{"compound": "AlBN2", "space_group": "P-4m2", "method": "MACE-MPA-0 (machine-learned potential)", "volume of the unit cell [Å³]": 32.58, "number of atoms in the cell": 4}
{"compound": "Fe4CoIr3", "space_group": "Im-3m", "method": "r²SCAN", "volume of the unit cell (16 atoms) [Å³]": 211.0}
{"compound": "Be2NbB2", "space_group": "I4/mmm", "method": "r²SCAN", "volume of the unit cell [Å³]": 86.70, "number of atoms in the cell": 10, "volume per atom [Å³]": 8.670}
{"compound": "HFeO2", "space_group": "P1", "method": "rVV10", "volume of the unit cell [Å³]": 75.13, "number of atoms in the cell": 8}
{"compound": "α-pentatantalum trisilicide", "space_group": "I4/mcm", "method": "PET-OMAD-S (machine-learned potential)", "volume of the unit cell (Z = 4) [Å³]": 500.0}
{"compound": "MnCd2S3", "space_group": "P6_3mc", "method": "SOGGA", "remark": "not the ground state", "volume of the unit cell (12 atoms) [Å³]": 279.9}
{"compound": "CuPt-ordered GaP0.5As0.5", "space_group": "R3m", "method": "r²SCAN", "volume of the unit cell (hexagonal axes, 12 atoms) [Å³]": 257.7}
{"compound": "ordered Ge0.75Sn0.25", "space_group": "R3m", "method": "GFN1-xTB (tight binding)", "volume of the unit cell (hexagonal axes) [Å³]": 314.3, "number of atoms in the cell": 12}
{"compound": "IrTaV2", "space_group": "P4_2/mmc", "method": "PBEsol", "volume of the unit cell (Z = 2) [Å³]": 116.4, "volume per atom [Å³]": 14.54}
{"compound": "BeNaP", "space_group": "P-6m2", "method": "r²SCAN", "volume of the unit cell (Z = 1) [Å³]": 51.83}
{"compound": "Ga3N2Sb", "space_group": "Cm", "method": "PBEsol", "volume of the unit cell (24 atoms) [Å³]": 383.2}
{"compound": "Ag6PO5Br", "space_group": "F-43m", "method": "LDA", "volume of the unit cell [Å³]": 793.6, "number of formula units Z": 4}